Calculated properties

| formula | space group | system | theory | remark | result |
|---|---|---|---|---|---|
| magnesium metastannate | R3c | interstitial Mg (Mgᵢ), Δμ at the growth limit of lowest defect ΔH_f | r2SCAN with HSE06 band edges | further charges may be stable | E_f(q = +2, E_F = E_VBM) -4.08 eV; E_f(q = +1, E_F = E_VBM) -0.09 eV; E_f(q = 0, E_F = E_VBM) 4.01 eV |
| InSbO3 | P21/c | - | r2SCAN+rVV10 | - | D_calc 6.73 g/cm^3; E_coh 4.45 eV/atom |